formula & symmetry & functional & remark & result \\
\hline
Sr3AlSbO7 & I4mm & DFT-r2SCAN & signs depend on the cell's orientation & piezo coefficient d15 -5.2 pC/N; piezo coefficient d31 4.4 pC/N; piezo coefficient d33 -19.9 pC/N \\
FeGe4P4 & P1 & DFT-r2SCAN & signs depend on the cell's orientation & piezo coefficient d31 0.0 pC/N; piezo coefficient d32 -0.4 pC/N; piezo coefficient d33 0.9 pC/N; piezo coefficient d34 1.1 pC/N; piezo coefficient d35 -1.1 pC/N; piezo coefficient d36 0.8 pC/N \\
MgAl2Se4 & I-4 & r²SCAN+rVV10 and r²SCAN & signs depend on the cell's orientation & piezo coefficient d14 5.0 pC/N; piezo coefficient d15 -1.0 pC/N; piezo coefficient d31 -1.7 pC/N; piezo coefficient d36 8.5 pC/N \\
Ba4Bi2O & I4mm & r²SCAN+rVV10 and r²SCAN & signs depend on the cell's orientation & piezo coefficient d15 7.1 pC/N; piezo coefficient d31 -4.1 pC/N; piezo coefficient d33 17.3 pC/N \\
La3AlVS7 & P63 & r²SCAN and HSE06 & signs depend on the cell's orientation & piezo coefficient d14 -1.6 pC/N; piezo coefficient d15 2.4 pC/N; piezo coefficient d31 16.0 pC/N; piezo coefficient d33 -45.1 pC/N \\
orthorhombic Li3FeF6 & - & r²SCAN+U and HSE06 & signs depend on the cell's orientation & piezo coefficient d15 0.8 pC/N; piezo coefficient d24 -4.6 pC/N; piezo coefficient d31 -0.5 pC/N; piezo coefficient d32 -0.9 pC/N; piezo coefficient d33 0.2 pC/N \\
Zr2Pd2GaBi & I-42d & DFT-r2SCAN & signs depend on the cell's orientation & piezo coefficient d14 -3.1 pC/N; piezo coefficient d36 -1.8 pC/N \\
β-NaFeO2-type LiInS2 & - & DFT-r2SCAN & signs depend on the cell's orientation & piezo coefficient d15 -11.7 pC/N; piezo coefficient d24 -8.2 pC/N; piezo coefficient d31 -2.9 pC/N; piezo coefficient d32 -5.3 pC/N; piezo coefficient d33 7.8 pC/N \\
Pb2TiO(SeO3)2ClF & P21 & DFT-r2SCAN & signs depend on the cell's orientation & piezo coefficient d34 -2.5 pC/N; piezo coefficient d36 0.9 pC/N \\
In4Sn3O12 & P1 & DFT-r2SCAN & signs depend on the cell's orientation & piezo coefficient d11 0.2 pC/N; piezo coefficient d12 0.1 pC/N; piezo coefficient d13 0.7 pC/N; piezo coefficient d14 -1.4 pC/N; piezo coefficient d15 -0.3 pC/N; piezo coefficient d16 0.2 pC/N \\
Y3Au3Sb4 & I-43d & DFT-r2SCAN & signs depend on the cell's orientation & piezo coefficient d14 -21.7 pC/N \\
SrSn3Se4 & Pm & r²SCAN+rVV10 and r²SCAN & signs depend on the cell's orientation & piezo coefficient d31 -10.4 pC/N; piezo coefficient d32 4.0 pC/N; piezo coefficient d33 -16.3 pC/N; piezo coefficient d35 49.7 pC/N \\
4H-SnSe2 & P63mc & r²SCAN+rVV10 and r²SCAN & signs depend on the cell's orientation & piezo coefficient d15 9.0 pC/N; piezo coefficient d31 -0.2 pC/N; piezo coefficient d33 1.7 pC/N \\
Ca4Mn3O3(BO3)3(CO3) & P63 & r²SCAN+U and HSE06 & signs depend on the cell's orientation & piezo coefficient d14 -0.4 pC/N; piezo coefficient d15 -1.0 pC/N; piezo coefficient d31 -0.6 pC/N; piezo coefficient d33 -1.2 pC/N \\
Ba2MgBiSb & Cmc21 & r²SCAN+rVV10 and r²SCAN & signs depend on the cell's orientation & piezo coefficient d15 -2.1 pC/N; piezo coefficient d24 -16.1 pC/N; piezo coefficient d31 -4.4 pC/N; piezo coefficient d32 -18.1 pC/N; piezo coefficient d33 28.9 pC/N \\
ordered Mg0.5Zn0.5Se & Pmc21 & r²SCAN+rVV10 and r²SCAN & signs depend on the cell's orientation & piezo coefficient d15 -8.2 pC/N; piezo coefficient d24 -6.5 pC/N; piezo coefficient d31 -2.1 pC/N; piezo coefficient d32 -2.8 pC/N; piezo coefficient d33 4.5 pC/N \\
Ba3Y4O9 & R32 & DFT-r2SCAN & signs depend on the cell's orientation & piezo coefficient d11 -0.4 pC/N; piezo coefficient d14 4.8 pC/N \\
ordered Mg0.2Cd0.8Se & I-4 & r²SCAN+rVV10 and r²SCAN & signs depend on the cell's orientation & piezo coefficient d14 8.2 pC/N; piezo coefficient d15 6.0 pC/N; piezo coefficient d31 3.0 pC/N; piezo coefficient d36 8.3 pC/N \\
BaNbO2N & P4mm & DFT-r2SCAN & signs depend on the cell's orientation & piezo coefficient d15 -26.9 pC/N; piezo coefficient d31 11.7 pC/N; piezo coefficient d33 -62.2 pC/N \\
BaSc2F8 & C2 & DFT-r2SCAN & signs depend on the cell's orientation & piezo coefficient d14 -14.9 pC/N; piezo coefficient d16 -2.4 pC/N; piezo coefficient d21 -2.1 pC/N; piezo coefficient d22 10.3 pC/N; piezo coefficient d23 -2.4 pC/N; piezo coefficient d25 -3.2 pC/N \\
Tb3Au3Sb4 & I-43d & DFT-r2SCAN & signs depend on the cell's orientation & piezo coefficient d14 -19.3 pC/N \\
ordered ZnGeAs0.5P1.5 & C2 & DFT-r2SCAN & signs depend on the cell's orientation & piezo coefficient d14 1.2 pC/N; piezo coefficient d16 -1.2 pC/N; piezo coefficient d21 -0.5 pC/N; piezo coefficient d22 0.1 pC/N; piezo coefficient d23 0.0 pC/N; piezo coefficient d25 0.8 pC/N \\
Sr3Al3TaSi2O14 & P321 & DFT-r2SCAN & signs depend on the cell's orientation & piezo coefficient d11 -4.2 pC/N; piezo coefficient d14 0.1 pC/N \\
Zn3BeSe4 & I-42m & DFT-r2SCAN & signs depend on the cell's orientation & piezo coefficient d14 0.7 pC/N; piezo coefficient d36 0.9 pC/N \\